First-principles data

compound  symmetry  case  method  remark  result
MoNb2Se2Te4  #156  -  r²SCAN+rVV10  -  length of lattice vector a 3.543 Å; unit-cell parameter c 21.35 Å; calculated density 6.797 g/cm3; mean NN distance 2.716 Å
Mo2BaO4  #62  -  r²SCAN+U  -  computed Eg 2.96 eV
VSc2K3Se6  #12  -  r²SCAN+rVV10  -  size of the V NMR quadrupolar coupling CQ 9.01 MHz; highest NQR transition frequency for V 1.93 MHz
Co2YAs2  #129  -  r²SCAN  -  interband contribution to ε2 at 0.5 eV 46; interband contribution to ε2 at 0.75 eV 27; interband contribution to ε2 at 1 eV 22; interband contribution to ε2 at 1.25 eV 20; interband contribution to ε2 at 1.5 eV 16; interband contribution to ε2 at 2 eV 15
GaAuMg2La  #107  -  r²SCAN  metallic, and in good metals electrons carry most of the heat  K/μ 2.75; longitudinal elastic wave velocity (vl) 3.84 km/s; transverse acoustic velocity 1.90 km/s; Debye velocity 2.13 km/s; characteristic Debye temperature Θ 223 K; lower limit of lattice thermal conductivity 0.52 W/(m K)
Mo6PCl17  #44  -  r²SCAN+U+rVV10  -  mean Bader effective charge QB of Mo 1.68 e; mean Bader effective charge QB of P -1.09 e; mean Bader effective charge QB of Cl -0.53 e
AuPt3Y2Ge4  #115  -  r²SCAN  -  shear modulus G 29.9 GPa; Young's modulus 83.6 GPa; Poisson ratio 0.40; calculated density 11.1 g/cm3; bulk modulus B 137 GPa; universal elastic anisotropy (AU) 0.43
magnesium orthogermanate (Mg2GeO4)  #227  at 10 GPa  r²SCAN+D3(BJ)  -  directionally averaged hole effective mass (harmonic mean) 0.949 m₀
wurtzite gallium nitride  #186  Mn_i, in the growth that favours it most  r²SCAN with HSE06 band edges  -  defect formation enthalpy with the Fermi energy at midgap 4.21 eV
TiNbVSn  F-43m  -  GGA-PBEsol  -  Debye temperature from elastic constants 321.3 K
GaCrNbO6  P42nm  -  HSE  -  magnitude of the largest Cr magnetic moment within atomic spheres 1.73 Bohr magnetons
Ce2Cs2S5  #64  -  r²SCAN+rVV10  -  C11 73.5 GPa; C12 18.1 GPa; C13 18.4 GPa; C22 79.3 GPa; C23 49.2 GPa; C33 79.2 GPa
RhSrAs  #198  (001) surface plane, 6.5 Å film  r²SCAN+SOC  -  work function 3.27 eV
TiCaTlCl6  #15  -  r²SCAN+U+rVV10  -  thallium 6s occupation number per atom 2.0; barycentre of the filled part of the Tl 6s band referenced to the valence band edge Ev -3.69 eV; thallium 6p occupation number per atom 0.7; titanium 3d occupation number per atom 2.4; barycentre of the filled part of the Ti 3d band referenced to the valence band edge Ev -2.56 eV; chlorine 3p occupation number per atom 5.6
Zn2BaSb2  #62  -  r²SCAN with spin–orbit coupling  The undoped crystal's own electrons and holes change the coefficient by 10 μV/K or more up to 10¹⁹ per cm³ at 300 K, up to 10²⁰ at 600 K and up to 10²⁰ at 900 K, and the second set's often at heavier doping and lower temperature too. Those values, of which some even have their sign reversed, hang on the overlap, and on giving electrons and holes the same relaxation time. r2SCAN can close a real gap. HSE06 gives these bands a gap of 0.05 eV  300 K conductivity-to-relaxation-time ratio (undoped) 2.2 ×10¹⁸ per Ω m s; 600 K conductivity-to-relaxation-time ratio (undoped) 4.5 ×10¹⁸ per Ω m s; 900 K conductivity-to-relaxation-time ratio (undoped) 7.5 ×10¹⁸ per Ω m s
La5Cu2Al  I4/mcm  -  r²SCAN  -  lanthanum 5d occupation number per atom 2.3; occupied La 5d band centre relative to EF -1.36 eV; lanthanum 4f occupation number per atom 0.1; occupied La 4f band centre relative to EF -1.04 eV; copper 3d occupation number per atom 9.7; occupied Cu 3d band centre relative to EF -3.18 eV
AlB2N2P  #156  -  PET-OMAD-S (machine-learned potential)  -  elastic stiffness c44 113.1 GPa; ν_VRH 0.265; aggregate compressional wave velocity VP 10.58 km/s; polycrystalline transverse sound velocity 5.986 km/s; Debye temperature from elastic constants 939.0 K
MnBa8Ge  #129  wavelength: 555, thickness: 10  r²SCAN, for the best-conducting or the mean polarisation  above a zero of ε1 at 0.25 eV that is too damped to count  energy ħω_pl of the lowest plasma resonance (highest-conductivity or mean polarisation) 6.93 eV
ordered Ta0.25Nb0.75P  #11  at 3 GPa  r²SCAN+rVV10  -  DOS within ~0.4 eV of EF 0.573 states/eV per atom
CaZrPd2  P4/mmm  -  r²SCAN  -  interband contribution to ε2 at 3 eV 5.9; interband contribution to ε2 at 5 eV 10
Al9Pd2Ca  #141  -  r²SCAN  -  DOS at EF 0.34 per eV per atom
CsIOF4  #62  electrons  r²SCAN with spin–orbit coupling  The electrons are so heavy that they may hop rather than move in bands, which the calculation assumes  Seebeck coefficient at 300 K and a carrier concentration of 1e+18 cm⁻³ -719 μV/K; Seebeck coefficient at 300 K and a carrier concentration of 1e+19 cm⁻³ -520 μV/K; Seebeck coefficient at 300 K and a carrier concentration of 1e+20 cm⁻³ -322 μV/K; Seebeck coefficient at 300 K and a carrier concentration of 1e+21 cm⁻³ -128 μV/K
AgSb2Br12  #2  -1.2% biaxial strain in the (001) plane  rVV10  -  DOS within ~0.4 eV of EF 0.674 states/eV per atom; strain-induced change in total energy 0.759 meV per atom; average in-plane normal stress (+ tensile, − compressive) -0.280 GPa
cubic barium fluoride  -  electrons  r²SCAN with spin–orbit coupling  -  Seebeck coefficient at 600 K and a carrier concentration of 1e+18 cm⁻³ -502 μV/K; Seebeck coefficient at 600 K and a carrier concentration of 1e+19 cm⁻³ -307 μV/K; Seebeck coefficient at 600 K and a carrier concentration of 1e+20 cm⁻³ -140 μV/K; Seebeck coefficient at 600 K and a carrier concentration of 1e+21 cm⁻³ -101 μV/K